- Sc2Te2ClBr [Cm, #8]: rVV10 unit cell volume 402.5 Å³, number of formula units Z 2
- AgPdSrGe2 [I-4m2, #119]: r2SCAN conventional cell volume (Z = 2) 205.7 Å³
- SbScS2Te [Imm2, #44]: PET-OMAD-S (machine-learned potential) volume of the conventional unit cell (Z = 4) 594.8 Å³, volume per atom 29.74 Å³
- Ag3Cu3Pt2La4 [Fmm2, #42]: PBEsol cell volume (Z = 4) 1049 Å³
- Ga2Sr2O5 [Ima2, #46]: r2SCAN unit cell volume (36 atoms) 477.0 Å³
- CuPt-ordered InGaP2 [R3m]: PBE+D3 conventional cell volume (hexagonal axes) 279.9 Å³, number of atoms in the cell 12
- HfTi3N4 [R-3m]: r2SCAN cell volume (hexagonal axes, 24 atoms) 241.4 Å³, volume per atom 10.06 Å³
- Hg5S3Te2 [R3m, #160]: PET-OMAD-S (machine-learned potential) volume of the conventional unit cell (hexagonal axes) 864.7 Å³, number of formula units Z 3